formula; space group; observed; method; result
2H-Te2V; -; -; PBEsol+DMFT; electronic specific heat coefficient 21.075 mJ/(mol K²)
orthorhombic BaCuFO4P; P2_12_12_1; -; r2SCAN meta-GGA; "isochoric molar heat capacity at 50 K 32.0 J/(mol K); isochoric molar heat capacity at 100 K 72.8 J/(mol K); isochoric molar heat capacity at 200 K 120.8 J/(mol K); isochoric molar heat capacity at 298 K 146.4 J/(mol K); isochoric molar heat capacity at 600 K 179.2 J/(mol K); isochoric molar heat capacity at 1000 K 191.2 J/(mol K)"
Ba3Ir4Ge4; I-43m; -; r2SCAN meta-GGA; "E_hull 80 meV/atom; E_coh 5.16 eV per atom; density of states at the Fermi level 0.57 per eV per atom; unenhanced Sommerfeld coefficient γ 14.7 mJ/(mol K²); volumetric mass density 10.05 g/cm3; heat of formation with spin-orbit effects included -0.596 eV per atom"
tetragonal Ag2InMgS4; I-4; -; r2SCAN meta-GGA; "E_hull 95 meV/atom; E_coh 3.35 eV per atom; density of states at the Fermi level 0.85 per eV per atom; unenhanced Sommerfeld coefficient γ 16.00 mJ/(mol K²); volumetric mass density 4.23 g/cm3"
orthorhombic HgO4S; Pmn2_1; heat capacity = 102.3 J/(mol K) (298 K); r2SCAN meta-GGA; "isochoric molar heat capacity at 50 K 34.2 J/(mol K); isochoric molar heat capacity at 100 K 57.6 J/(mol K); isochoric molar heat capacity at 200 K 83.4 J/(mol K); isochoric molar heat capacity at 298 K 102.0 J/(mol K); isochoric molar heat capacity at 600 K 130.2 J/(mol K); isochoric molar heat capacity at 1000 K 141.6 J/(mol K)"
orthorhombic Ge2HfO8Pb; Cmmm; -; DFT (PBEsol); "wavenumber of the lowest-lying optical phonon at the Brillouin zone centre (negative if imaginary) 62.14 1/cm; average linear thermal expansion coefficient at 300 K 4.765 ppm/K; macroscopic Grüneisen parameter at 300 K 1.030; isobaric heat capacity Cp at T = 300 K 229.4 J/(mol K); third-law entropy at 298.15 K 227.2 J/(mol K)"
monoclinic CoGe4Mn4Ni3; Pm; -; r2SCAN meta-GGA; "E_hull 25 meV/atom; E_coh 4.21 eV per atom; density of states at the Fermi level 0.39 per eV per atom; unenhanced Sommerfeld coefficient γ 10.9 mJ/(mol K²); volumetric mass density 7.76 g/cm3"
monoclinic Ba2GeNSn; P2_1/m; -; r2SCAN+rVV10; "E_hull 39 meV/atom; E_coh 4.12 eV per atom; density of states at the Fermi level 0.30 per eV per atom; unenhanced Sommerfeld coefficient γ 3.55 mJ/(mol K²); volumetric mass density 5.54 g/cm3; heat of formation with spin-orbit effects included -0.766 eV per atom"